Q: What does DFT (r2SCAN) give for Sc₂NiPt in Amm2, orthorhombic?
A: The ħω_p (intraband, unscreened) is 4.53 eV, the minimum unscreened plasma energy over polarizations is 3.27 eV, the lowest plasmon energy ħω_pl is 11.60 eV, the plasmonic FOM (−Re ε/Im ε) at 633 nm is 0.10, the solar absorptivity of the opaque material is 41 % and the visible light transmittance of a 10 nm film is 24 %.

Q: What does DFT (r2SCAN) give for HfTaAlC in P6̄m2, hexagonal?
A: The ħω_p (intraband, unscreened) is 3.65 eV, the minimum unscreened plasma energy over polarizations is 3.09 eV, the lowest plasmon energy ħω_pl is 19.54 eV, the solar absorptivity of the opaque material is 48 %, the visible light transmittance of a 10 nm film is 29 % and the spectral width of the hyperbolic regime is 0.00 eV.

Q: What does r2SCAN+rVV10 give for C10H8Br4Cu2S8 in P21/c?
A: The ħω_p (intraband, unscreened) is 0.49 eV, the minimum unscreened plasma energy over polarizations is 0.30 eV, the lowest plasmon energy ħω_pl is 0.96 eV, the width of the transparent window on the high-energy side of the plasmon is 0.15 eV, the solar absorptivity of the opaque material is 84 % and the visible light transmittance of a 10 nm film is 88 %.

Q: What does DFT (r2SCAN) give for Cr3S4 in Fd-3m?
A: The ħω_p (intraband, unscreened) is 1.91 eV, the lowest plasmon energy ħω_pl is 20.43 eV, the solar absorptivity of the opaque material is 68 %, the visible light transmittance of a 10 nm film is 52 % and the average interband ε₂ between 800 and 2500 nm is 4.5.

Q: What does DFT (r2SCAN) give for Ti₃SnC in Cmcm, orthorhombic?
A: The ħω_p (intraband, unscreened) is 3.28 eV, the minimum unscreened plasma energy over polarizations is 2.11 eV, the lowest plasmon energy ħω_pl is 17.09 eV, the solar absorptivity of the opaque material is 49 %, the visible light transmittance of a 10 nm film is 27 % and the spectral width of the hyperbolic regime is 0.00 eV.

Task: estimate the DFT (r2SCAN) result for PrPdZn in P6̄2m, hexagonal.
Answer: ħω_p (intraband, unscreened) 3.67 eV, minimum unscreened plasma energy over polarizations 3.18 eV, lowest plasmon energy ħω_pl 11.63 eV, plasmonic FOM (−Re ε/Im ε) at 633 nm 0.27, solar absorptivity of the opaque material 38 % and visible light transmittance of a 10 nm film 29 %

Q: What does DFT (r2SCAN) give for Co3Ni2 in P4/mmm?
A: The ħω_p (intraband, unscreened) is 7.03 eV, the minimum unscreened plasma energy over polarizations is 6.57 eV, the lowest plasmon energy ħω_pl is 11.91 eV, the plasmonic FOM (−Re ε/Im ε) at 633 nm is 0.42, the solar absorptivity of the opaque material is 29 % and the visible light transmittance of a 10 nm film is 19 %.

Q: What does DFT (r2SCAN) give for Ti₃Ni₂Ir₂ in C2/m, monoclinic?
A: The ħω_p (intraband, unscreened) is 2.91 eV, the minimum unscreened plasma energy over polarizations is 2.78 eV, the lowest plasmon energy ħω_pl is 13.52 eV, the solar absorptivity of the opaque material is 40 %, the visible light transmittance of a 10 nm film is 14 % and the spectral width of the hyperbolic regime is 0.00 eV.

Q: What does DFT (r2SCAN) give for FeCoIrGa in F-43m?
A: The ħω_p (intraband, unscreened) is 5.32 eV, the solar absorptivity of the opaque material is 45 %, the visible light transmittance of a 10 nm film is 14 % and the average interband ε₂ between 800 and 2500 nm is 9.7.

Q: What does DFT (r2SCAN) give for HfTi3N2 in Amm2?
A: The ħω_p (intraband, unscreened) is 3.79 eV, the minimum unscreened plasma energy over polarizations is 2.84 eV, the lowest plasmon energy ħω_pl is 14.40 eV, the solar absorptivity of the opaque material is 48 %, the visible light transmittance of a 10 nm film is 25 % and the spectral width of the hyperbolic regime is 0.00 eV.